Formula, Symmetry, Method, Cerium 5d occupation number per atom, Cerium 4f occupation number per atom, Occupied Ce 4f band centre relative to the VBM [eV], Yttrium 4d occupation number per atom, Tellurium 5s occupation number per atom, Occupied Te 5s band centre relative to the VBM [eV]
Na₂CeYTe₄, P2/m, r2SCAN+rVV10, 1.8, 1.2, -0.14, 1.8, 1.7, -10.72